Ge2LaTaV [I-4m2, No. 119] | DFT-r2SCAN (remark: The state that began with all its spins parallel has lost its moments, and lies 21 meV per spin above this order in r2SCAN, which is far less than parallel spins do in the model. So its spins don't follow the model, and none of these values can be relied on) | Curie–Weiss temperature -147 K
BiIn [P4/nmm, No. 129] | r2SCAN+rVV10 | electric field gradient V_zz at In -2.36 ×10²¹ V/m² | EFG asymmetry parameter η at the In site 0.00 | magnitude of C_Q(In) 44.1 MHz | In NQR frequency ν_NQR (highest line) 7.35 MHz | electric field gradient V_zz at Bi -6.69 ×10²¹ V/m² | EFG asymmetry parameter η at the Bi site 0.00
Fe3Hf5 [P4/mmm, No. 123] | DFT-r2SCAN | n(Hf 5d) per atom summed over filled states 3.1 | band center ε_5d − E_F of occupied Hf states -2.08 eV | n(Fe 3d) per atom summed over filled states 6.9 | band center ε_3d − E_F of occupied Fe states -1.68 eV
As2CsPa [P6_3/mmc, No. 194] | DFT-r2SCAN | average volume per atom 33.4 Å^3/atom
AlGaMg3Se6 [R3m, No. 160], -1.5% [1-100] uniaxial strain | rVV10 | lowest zone-center optical phonon frequency (negative if imaginary) 20.27 1/cm
WSTe/MoS2 bilayer | HSE06 with r2SCAN's spin-orbit shift | calculated bandgap of MoS2 2.07 eV | calculated bandgap of WSTe 1.65 eV
AlMg3Rh2Y3 [P-62m, No. 189] | DFT-r2SCAN | 450 nm reflectance 61 % | 550 nm reflectance 59 % | 633 nm reflectance 60 % | 650 nm reflectance 60 %
Al2Co3O12Si3 [Ia-3d, No. 230] | r2SCAN+D4 | bulk elastic modulus 192 GPa
GaAlAsSb [Pmm2], (100) surface, 10.5 Å film | HISS (remark: doubtful: it includes the strain energy of another functional's geometry) | specific surface energy 0.70 J/m^2
AlCu2GaS4 [I-42m, No. 121], valence-band holes | r2SCAN with spin–orbit coupling | Seebeck coefficient S at T = 600 K and doping concentration 1e+18 cm⁻³ 684 μV/K | Seebeck coefficient S at T = 600 K and doping concentration 1e+19 cm⁻³ 487 μV/K | Seebeck coefficient S at T = 600 K and doping concentration 1e+20 cm⁻³ 295 μV/K | Seebeck coefficient S at T = 600 K and doping concentration 1e+21 cm⁻³ 141 μV/K
CaO2SSn [P4mm, No. 99] | DD-PBE0 | calculated direct band gap 2.046 eV
hexagonal MoS2(0001) grown on tetragonal GeO2(100), coincidence cell 2 | r2SCAN+rVV10 | interface separation energy 0.308 J/m^2 | shortest film–substrate distance 3.07 Å | dipole-induced potential shift at the interface -0.292 eV
BaCl6Pd [C2/c, No. 15] | r2SCAN+rVV10 | VB1–VB2 splitting 0.00 eV
Bi2SeS2 [Immm] | HSE06 with spin–orbit coupling | a-axis Seebeck coefficient α_a (undoped, T = 300 K) -174 μV/K | a-axis Seebeck coefficient α_a (undoped, T = 600 K) -234 μV/K | a-axis Seebeck coefficient α_a (undoped, T = 900 K) -226 μV/K | intrinsic b-axis thermopower at room temperature 109 μV/K | intrinsic b-axis thermopower at 600 K 81 μV/K | intrinsic b-axis thermopower at 900 K 56 μV/K
TaSe3(001) on top of CdZnTe2(112) [zincblende (110)] | r2SCAN+rVV10 with HSE06 band edges (remark: this method failed a lab check: a barrier's change between two metals on one substrate) | E_c − E_F at the interface 0.97 eV | E_F − E_v at the interface 0.56 eV
RbMoO3(IO3) [Pna21], Sr on Rb's site | r2SCAN with HSE06 band edges (remark: further charges may be stable) | trap level E_t − E_v (+/0) 2.79 eV | donor ionization energy (+/0) 0.97 eV
Cr2O3(0001)/InP(111)A interface, coincidence cell 2 | r2SCAN+rVV10 with HSE06 band edges | ΔE_v (Cr2O3 relative to InP) -2.20 eV | ΔE_c (Cr2O3 relative to InP) 0.966 eV
CrW2 [Cmcm, No. 63] | DFT-PBEsol | electronic density of states near the Fermi level (within about 0.2 eV) 0.549 states/eV per atom
Ga2S5Sr2 [Pbca, No. 61] | DFT-r2SCAN | phonon cut-off frequency ν_max 403 1/cm | zone-center wavenumber ν_LO of the highest longitudinal mode 403 1/cm | mean phonon frequency 196 1/cm | θ_D (from mean phonon frequency) 376 K | largest gap in the vibrational density of states (VDOS) 31 1/cm | ZPE 36.5 meV atom⁻¹
Au6BiSn [Pmm2, No. 25] | DFT-r2SCAN | Im ε_inter at ħω = 3 eV 11 | Im ε_inter at ħω = 5 eV 5.2
Al2O3 [C2/m, No. 12] | DFT-HSE06 | calculated smallest direct band-gap energy E_g,dir 5.55 eV; vs experiment: Al2O3 (α, R-3c): band gap 8.8 eV (direct)
Ca3F7 [C2/m] | DFT-r2SCAN | net magnetic moment μ 0.10 μ_B/atom
Cu9Si2Sr3 [Immm, No. 71] | DFT-r2SCAN | density of states at the Fermi level 0.35 per eV per atom
Cl3Zr [C2/m, No. 12] | r2SCAN+rVV10 (remark: without LO-TO splitting) | highest-frequency Γ mode without LO–TO splitting 348 1/cm
AlAu4Ca2Zn3 [P-4m2, No. 115] | DFT-r2SCAN | plasma frequency ω_p 5.05 eV | RMS Fermi velocity 6.79 ×10⁵ m/s | bulk resistivity × electron mean free path 13.9 ×10⁻¹⁶ Ω m² | lowest plasma frequency ω_p 3.91 eV | maximum plasma energy ħω_p 5.53 eV | product of bulk resistivity and mean free path (ρ_0λ) along the optimal axis 11.4 ×10⁻¹⁶ Ω m²
(101)-oriented Gd2NiO4 surface [I4/mmm, No. 139], O termination above Gd, from the bulk band edges | r2SCAN+U | surface ionization potential 3.89 eV
Ag4Al2In [P3m1, No. 156] | DFT-r2SCAN | plasma frequency ω_p 6.22 eV | RMS Fermi velocity 9.93 ×10⁵ m/s | bulk resistivity × electron mean free path 13.6 ×10⁻¹⁶ Ω m² | lowest plasma frequency ω_p 5.60 eV | maximum plasma energy ħω_p 6.51 eV | product of bulk resistivity and mean free path (ρ_0λ) along the optimal axis 11.9 ×10⁻¹⁶ Ω m²
beta-Mg2Si, interstitial Mg | r2SCAN with HSE06 band edges (remark: further charges may be stable) | trap level E_t − E_v (2+/+) 0.53 eV | trap depth E_c − E_t (2+/+) 0.04 eV | trap level E_t − E_v (+/0) 0.55 eV | donor ionization energy (+/0) 0.01 eV
Te3V2 [R-3c, No. 167] | DFT-r2SCAN | net magnetic moment μ 0.81 μ_B/atom
Al2AuTi [P4/mmm, No. 123] | r2SCAN+SOC | average volume per atom 15.7 Å^3/atom
Ba4HfO6 [R-3c, No. 167], temperature: 600 K | DFT-r2SCAN | 50% thermal conductivity accumulation frequency at 100 nm grain size 56 1/cm | 90% thermal conductivity accumulation frequency at 100 nm grain size 242 1/cm
monoclinic Ga2O3, In-Li pair (In_Ga–Li_Ga) | DFT-HSE06 (remark: the host may rearrange around In_Ga–Li_Ga(+1)) | trap level E_t − E_v (+/0) 0.90 eV | donor ionization energy (+/0) 3.28 eV